First-principles data

Calculations on a neutral vacancy on the Cr sublattice in Cr₂Ti₂CN₃ (R3̄m) (32-atom simulation cell, with respect to the elemental phases) with PET-OMat-S (machine-learned potential) yield a ΔE_f of 1.6 eV.
With DFT-r2SCAN, we obtain for a neutral vacancy on the Pd sublattice (site 4 of 5) in GaPd₁₄Mn (P4/mmm) (32-atom simulation cell, with respect to the elemental phases) a ΔE_f of 1.1 eV.
Calculations on a neutral Sb vacancy (site 7 of 7) in In3Ga4Sb7 (P1) (28-atom cell, from the pure elements) with optPBE-vdW (remark: doubtful: it includes the strain energy of another functional's geometry) yield a ΔE_f of 1.7 eV.
With DFT-r2SCAN, we obtain for a neutral vacancy on the Si sublattice in MnP-type IrSi (at the Si-rich extreme) a ΔE_f of 3.2 eV.